Bi<sub>3</sub>OsO<sub>8</sub> [P-1], recoil-free γ-ray resonance absorption by osmium-189
functional: r2SCAN
Os Mössbauer isomer shift with respect to the ¹⁸⁹Ir source: -1.57 mm/s

Y<sub>4</sub>Tc<sub>6</sub>RuRh [P-3m1], (10-12) surface
functional: r2SCAN
E<sub>surf</sub>: 2.06 J/m²

K2LiSbI6 [No. 146]
functional: r2SCAN+rVV10
computed minimum vertical gap between the valence and conduction bands: 2.65 eV
computed band gap including spin-orbit coupling: 2.20 eV

Li<sub>2</sub>Hf(OH)<sub>6</sub> [R-3]
functional: r2SCAN+rVV10
heat of formation: -1.84 eV per atom

Mn<sub>5</sub>Ru<sub>6</sub>Ga [Cmmm]
functional: r2SCAN
elastic constant C<sub>11</sub>: 384 GPa
elastic constant C<sub>12</sub>: 78.1 GPa
elastic constant C<sub>13</sub>: 157 GPa
elastic constant C<sub>22</sub>: 386 GPa
elastic constant C<sub>23</sub>: 158 GPa
elastic constant C<sub>33</sub>: 306 GPa

beta-Si3N4 [P63/m], P on Si's site next to Ti on Si's site
functional: r2SCAN
E(+/0) - E<sub>VBM</sub>: 2.45 eV
E(0/2−) - E<sub>VBM</sub>: 3.72 eV

ScZrRuIn [P4mm]
functional: r2SCAN
G: 63.0 GPa
tensile modulus: 160 GPa
Poisson's coefficient ν: 0.27
crystallographic density D<sub>x</sub>: 7.49 g/cm³
K: 114 GPa
universal anisotropy: 0.58

thallium manganese trichloride [Pnma], (001) surface, 14.4 Å thick film
functional: PBEsol
net magnetic moment μ: 1.00 μB/atom

huntite CaMg<sub>3</sub>(CO<sub>3</sub>)<sub>4</sub>, (01-12) surface, half a plane of O termination above MgC, half a plane of O and O, from the bulk band edges
functional: r2SCAN
surface ionization energy: 6.65 eV

YRu [Pm-3m]
functional: PET-OMAD-S (machine-learned potential)
polycrystalline P-wave velocity: 4.397 km s⁻¹
isotropic aggregate V<sub>S</sub>: 2.128 km s⁻¹
Debye temperature from elastic wave velocities: 267.5 K

HoMnSi [Pnma]
functional: r2SCAN
ρλ product along the least favorable axis: 30.9 ×10⁻¹⁶ Ω m²

Zn<sub>2</sub>Cd<sub>2</sub>S<sub>2</sub>SeTe [Ama2]
functional: GAM
E<sub>onset</sub> (α = 10 μm⁻¹): 2.504 eV
589 nm reflectivity: 24.39 %
real refractive index (589 nm): 2.922
imaginary part of the refractive index at 589 nm: 0.277
real refractive index (193 nm): 1.936
imaginary part of the refractive index at 193 nm: 1.757

NbFeNiRu [Pmmm]
functional: r2SCAN + SOC
magnetocrystalline anisotropy energy per unit volume: 0.24 MJ/m³
magnetic anisotropy ΔE: 0.079 meV per magnetic atom
magnetic anisotropy field H<sub>K</sub>: 1.0 T
magnetic hardness parameter: 0.94
theoretical maximum energy product: 67 kJ/m³
spin magnetisation: 0.58 T

SrCr<sub>5</sub>S<sub>8</sub> [Cm]
functional: HSE06
computed minimum vertical gap between the valence and conduction bands: 0.29 eV

MnWO3F2 [No. 63]
functional: r2SCAN+U
G: 44.0 GPa
tensile modulus: 115 GPa
Poisson's coefficient ν: 0.30
crystallographic density D<sub>x</sub>: 5.80 g/cm³
K: 88.7 GPa
universal anisotropy: 1.6

CaBi2S2F4 [I4/mmm]
functional: r2SCAN
basal-plane hole effective mass: 0.30 mₑ
hole effective mass along c: 36 mₑ

KNdS<sub>2</sub> [R-3m]
functional: r2SCAN+rVV10 and r2SCAN
Froehlich coupling parameter of the electron polaron: 2.03
polaron binding energy E<sub>pol</sub> (electron): 74 meV
electron polaron effective mass: 0.85 mₑ
hole–LO-phonon Fröhlich coupling α<sub>h</sub>: 2.43
polaron binding energy E<sub>p</sub> (holes): 88 meV
polaron mass for holes: 1.4 mₑ

Ba<sub>2</sub>PdPuO<sub>6</sub> [Fm-3m]
functional: r2SCAN
closest Pd–O contact distance: 2.07 angstrom
closest Pu–O contact distance: 2.13 angstrom
closest Ba–O contact distance: 2.97 angstrom

Hf8Pd3Cu [P4/mmm]
functional: r2SCAN
unscreened Drude ħω_p: 3.77 eV
lowest of the three principal unscreened plasma energies: 2.60 eV
lowest volume plasmon energy E<sub>p</sub>: 13.37 eV
plasmonic quality factor −ε<sub>1</sub>/ε<sub>2</sub> at 633 nm: 0.01
total solar absorptance of an opaque surface: 42 %
visible light transmittance of a 10 nm film: 20 %

Cu2BeGeS4 [I-42m]
functional: HSE06
computed bandgap: 1.53 eV

Mg<sub>6</sub>GaO<sub>8</sub> [Fm-3m], neutral Mg vacancy, in the magnesium-rich limit
functional: r2SCAN
unrelaxed formation energy E<sub>f</sub>: 9.66 eV
ΔM<sub>net</sub>: -2 Bohr magnetons

Na<sub>4</sub>AuPu<sub>3</sub>S<sub>8</sub> [C2/m]
functional: r2SCAN
mean Na Bader volume: 9.6 Å3
mean Au Bader volume: 21.6 Å3
mean Pu Bader volume: 19.9 Å3
mean S Bader volume: 31.4 Å3

GaAlBNAs<sub>2</sub> [Cm]
functional: PET-MAD-S 1.6 (machine-learned potential)
incompressibility: 93 GPa

SrCrO(AsO4) [C2/c]
functional: r2SCAN+U
distance to the convex hull: 63 meV per atom
crystallographic density D<sub>x</sub>: 4.84 g/cm³

PZT 20/80 [Cmm2]
functional: r2SCAN
a-axis electron effective mass: 0.69 mₑ
effective electron mass in the b direction: 0.92 mₑ

ZrTaMo<sub>2</sub> [Imm2]
functional: r2SCAN
abs(C<sub>Q</sub>) for Ta: 578 MHz
frequency of the uppermost Ta NQR line: 120 MHz

Cs<sub>2</sub>PoBr<sub>6</sub> [Fm-3m]
functional: r2SCAN+rVV10 shifted to the HSE06 gap
long-wavelength index of refraction: 2.11
ion-clamped dielectric constant: 4.45
real refractive index (589 nm): 2.24
Abbe number (ν<sub>d</sub>): 10
lowest photon energy with direct absorption coefficient α<sub>dir</sub> ≥ 1 μm⁻¹: 3.44 eV
computed blueshift of the absorption onset from the bandgap: 0.28 eV

powellite (calcium molybdenum oxide), electrons in the conduction band
functional: r2SCAN + SOC
Seebeck coefficient at 900 K and a carrier concentration of 1e+18 cm⁻³: -778 μV/K
Seebeck coefficient at 900 K and a carrier concentration of 1e+19 cm⁻³: -580 μV/K
Seebeck coefficient at 900 K and a carrier concentration of 1e+20 cm⁻³: -382 μV/K
Seebeck coefficient at 900 K and a carrier concentration of 1e+21 cm⁻³: -192 μV/K

Na<sub>2</sub>TbInCl<sub>6</sub> [R3]
functional: r2SCAN+rVV10
electron effective mass m<sub>n</sub>* (density of states): 4.6 mₑ
CB effective density of states at 300 K: 2.5e+20 cm^-3
energy offset of the second conduction band from the first: 0.12 eV
m<sub>h</sub>: 5.1 mₑ
DOS effective mass m*<sub>DOS</sub> (holes): 5.6 mₑ
effective density of states in the valence band at 300 K: 3.3e+20 cm^-3

monoclinic HfO2 [P21/c], F on O's site next to Lu on Hf's site
functional: HSE06
E(+/0) - E<sub>VBM</sub>: 0.22 eV
E<sub>CBM</sub> - E(+/0): 5.46 eV
E(0/−) - E<sub>VBM</sub>: 5.65 eV
E<sub>CBM</sub> - E(0/−): 0.04 eV

CaCu2Al2 [I4/mmm]
functional: r2SCAN
density of electronic states at ε<sub>F</sub>: 0.46 per eV per atom

KGd(CO<sub>3</sub>)<sub>2</sub> [C2/c]
functional: r2SCAN
mean on-site interatomic force constant (IFC) for K: 38 N/m
mean on-site interatomic force constant (IFC) for Gd: 224 N/m
mean on-site interatomic force constant (IFC) for C: 897 N/m
mean on-site interatomic force constant (IFC) for O: 389 N/m